First-principles data

Q: What does PBEsol+DMFT give for TiWNbC3 (space group P3m1)?
A: The electronic heat capacity coefficient is 5.334 mJ/(mol K²).

Q: What does PBEsol+DMFT give for cubic NbC ((110) plane strained biaxially by +2%, remaining dimensions unchanged)?
A: The electronic heat capacity coefficient is 1.934 mJ/(mol K²).
Measurements on unstrained NbC (Fm-3m) find a Sommerfeld coefficient of 2.6 mJ/(mol K²) (low-temperature specific heat).

Q: What does PBEsol+DMFT give for CsCl-type RhIn (ε_biax = -2% in the (001) plane)?
A: The electronic heat capacity coefficient is 1.714 mJ/(mol K²).

Q: What does PBEsol+DMFT give for NiS2 (space group P-3m1) (in the NiSe2 lattice)?
A: The electronic heat capacity coefficient is 4.590 mJ/(mol K²).

Task: estimate the PBEsol+DMFT result for RuCu3Al5 (space group I-4m2) (+2.4% axial strain in the [100] direction).
Answer: electronic heat capacity coefficient 12.501 mJ/(mol K²)

Task: estimate the PBEsol+DMFT result for Ta3Ru (space group Cmcm).
Answer: electronic heat capacity coefficient 4.136 mJ/(mol K²)

Q: What does PBEsol+DMFT give for Zr2FeZn3 (space group P63/mmc)?
A: The electronic heat capacity coefficient is 24.762 mJ/(mol K²).

Task: estimate the PBEsol+DMFT result for RuPtP (space group F-43m) (ε_biax = -0.5% in the (110) plane).
Answer: electronic heat capacity coefficient 2.550 mJ/(mol K²)

Task: estimate the PBEsol+DMFT result for C16 Zr2Ni (space group I4/mcm).
Answer: electronic heat capacity coefficient 8.292 mJ/(mol K²)
When Zr2Ni (I4/mcm) is measured, the Sommerfeld coefficient is 14.55 mJ/(mol K²) (CuAl2 type).

Q: What does PBEsol+DMFT give for V2W (space group P-3m1)?
A: The electronic heat capacity coefficient is 12.396 mJ/(mol K²).

Task: estimate the PBEsol+DMFT result for WCo8 (space group I4/mmm).
Answer: electronic heat capacity coefficient 80.055 mJ/(mol K²)

Q: What does PBEsol+DMFT give for RuCo4Cu3 (space group Pmmm)?
A: The electronic heat capacity coefficient is 80.16 mJ/(mol K²).

Task: estimate the PBEsol+DMFT result for TiAuAl (space group I4mm).
Answer: electronic heat capacity coefficient 4.533 mJ/(mol K²)

Task: estimate the PBEsol+DMFT result for LiCu2AgO4 (space group Pmm2).
Answer: electronic heat capacity coefficient 27.264 mJ/(mol K²)

Q: What does PBEsol+DMFT give for VSn2PtSe8 (space group P3m1) (-1.6% axial strain in the [0001] direction)?
A: The electronic heat capacity coefficient is 66.89 mJ/(mol K²).

Q: What does PBEsol+DMFT give for Ti3In5 (space group Pmmm)?
A: The electronic heat capacity coefficient is 15.152 mJ/(mol K²).

Task: estimate the PBEsol+DMFT result for HfTaTi3Ir (space group R3m).
Answer: electronic heat capacity coefficient 20.094 mJ/(mol K²)

Task: estimate the PBEsol+DMFT result for RuW2AlN4 (space group P3m1).
Answer: electronic heat capacity coefficient 9.976 mJ/(mol K²)

Q: What does PBEsol+DMFT give for RuRhCo6 (space group Pmm2) (-2% biaxial strain in the (001) plane)?
A: The electronic heat capacity coefficient is 94.16 mJ/(mol K²).

Q: What does PBEsol+DMFT give for the (100) ErFe2Si2 surface (space group I4/mmm) (3.9 Å thick film)?
A: The electronic heat capacity coefficient is 61.45 mJ/(mol K²).

Q: What does PBEsol+DMFT give for Zr2MnZn (space group P4/mmm)?
A: The electronic heat capacity coefficient is 12.260 mJ/(mol K²).

Q: What does PBEsol+DMFT give for CoNi2Se4 (space group C2/m) ((010) plane strained biaxially by +1%, remaining dimensions unchanged)?
A: The electronic heat capacity coefficient is 14.000 mJ/(mol K²).

Q: What does PBEsol+DMFT give for Hf2NiAs (space group P21/m)?
A: The electronic heat capacity coefficient is 6.556 mJ/(mol K²).

Q: What does PBEsol+DMFT give for RuI3 (space group P-31m)?
A: The electronic heat capacity coefficient is 29.192 mJ/(mol K²).

Task: estimate the PBEsol+DMFT result for Sc4IrCoNi2 (space group R-3m).
Answer: electronic heat capacity coefficient 12.952 mJ/(mol K²)

Task: estimate the PBEsol+DMFT result for MoPt4 (space group I4/m) (ε_biax = -1% in the (001) plane).
Answer: electronic heat capacity coefficient 10.350 mJ/(mol K²)

Q: What does PBEsol+DMFT give for TcPdO4 (space group P21/c) (on the lattice of MnPdO4)?
A: The electronic heat capacity coefficient is 14.670 mJ/(mol K²).

Task: estimate the PBEsol+DMFT result for La2CoAg (space group P21/m) (+1.5% axial strain in the [010] direction).
Answer: electronic heat capacity coefficient 7.008 mJ/(mol K²)

Q: What does PBEsol+DMFT give for TiAg3 (space group P63/mmc) (ε_biax = -2% in the (0001) plane)?
A: The electronic heat capacity coefficient is 19.040 mJ/(mol K²).

Q: What does PBEsol+DMFT give for FePb2C6As6 (space group P-31m)?
A: The electronic heat capacity coefficient is 25.23 mJ/(mol K²).

Q: What does PBEsol+DMFT give for TaCoNiGa (space group F-43m)?
A: The electronic heat capacity coefficient is 12.788 mJ/(mol K²).

Q: What does PBEsol+DMFT give for WV4Al (space group F-43m)?
A: The electronic heat capacity coefficient is 41.100 mJ/(mol K²).